Calculated properties

Crystal	Space group	System	Theory	Remark	Result
Sc₂Pd₂Sn	R3̄m	-	DFT (r2SCAN)	-	interband ε2 at 3 eV 16; interband ε2 at 5 eV 8.4
SnGe₅S₃Te₃	Cm	-	PET-OMat-S (machine-learned potential)	-	compression modulus 28 GPa
Ga₂Al₃O₈	C2/m	S_O (site 1 of 3), substituted fraction x = 1/16	SevenNet-0 (machine-learned potential)	-	substitution energy E_sub 3.4 eV
amorphous Hf₁₀.₇Te₂₂.₇O₆₆.₇	-	-	r2SCAN+rVV10	a learned potential made the glass; this method failed its lab check; its conductivities tend to be low	harmonic Allen-Feldman heat conductivity at room temperature 0.507 W/m-K; thermal diffusivity α at room temperature 0.245 mm²/s
CaV₄O₉	P4/n	-	r2SCAN+U	-	shear elastic modulus 47 GPa; tensile modulus 113 GPa
TiNbNi	Fmmm	-	DFT (r2SCAN)	-	mean net atomic charge of Ti from Bader analysis 1.17 e; mean net atomic charge of Nb from Bader analysis 0.18 e; mean net atomic charge of Ni from Bader analysis -1.35 e
Ba₂Sr₂Sb₂S	I4/mmm	-	r2SCAN+rVV10	-	elastic modulus c11 87.4 GPa; elastic modulus c12 7.8 GPa; elastic modulus c13 12.5 GPa; elastic modulus c33 80.9 GPa; elastic modulus c44 13.4 GPa; elastic modulus c66 17.4 GPa
amorphous Ge27S73	-	-	r2SCAN+rVV10	a learned potential made the glass	volumetric mass density 2.47 g/cm^3
gallium iodate (Ga(IO₃)₃)	P6₃	V_O, 6c position, (x, y, z) = (0.05, 0.22, 0.89)	r2SCAN with HSE06 band edges	further charges may be stable	zero-phonon transition energy for electron capture by the q = +2 defect 3.16 eV; Franck–Condon relaxation energy on electron trapping by the +2 charge state 1.80 eV; avg. phonon energy (e⁻ capture at q = +2) 24 meV; Huang–Rhys factor S (lower bound, electron capture, q = +2) 76.5; classical barrier for nonradiative electron capture in the +2 charge state 0.26 eV; emission peak energy for radiative electron capture in charge state +2 1.36 eV
BaAsTeO6	P312	-	DFT (r2SCAN)	-	ρλ product along the least favorable axis 477 ×10⁻¹⁶ Ω m²; transport spin polarization Pt -43 %
Sr₄Te₃Se	P2/c	-	r2SCAN+rVV10 and r2SCAN	-	αh 1.74; polaron binding energy for holes 38 meV; hole effective mass including the polaron correction 0.69 mₑ; mean polar LO phonon energy 21 meV
potassium hexachloroniobate(V) (KNbCl₆)	C2/c	-	r2SCAN+rVV10	-	E_hull 0.0 meV atom⁻¹; cohesive energy 3.74 eV/atom; crystal density 2.77 g/cm^3
SrMgCu2Ga2	P-3m1	-	DFT (r2SCAN)	-	Vzz at the Ga nucleus 4.51 ×10²¹ V/m²; gallium electric field gradient (EFG) asymmetry parameter 0.00; Ga NQCC (absolute value) 18.7 MHz; highest Ga NQR frequency 9.33 MHz
Sr₂UO₅	P2₁/c	-	DFT (r2SCAN)	-	compression modulus 96 GPa
HoNi₂Ge₂	I4/mmm	-	DFT (r2SCAN)	-	mean net atomic charge of Ho from Bader analysis 1.66 e; mean net atomic charge of Ni from Bader analysis -0.35 e; mean net atomic charge of Ge from Bader analysis -0.48 e
paraelectric antimony sulfoiodide	-	-	DFT (PBE)	from a calculation that gave no moduli	c11 9.4 GPa; c12 1.1 GPa; c13 3.0 GPa; c33 7.2 GPa; c44 3.5 GPa; c66 0.1 GPa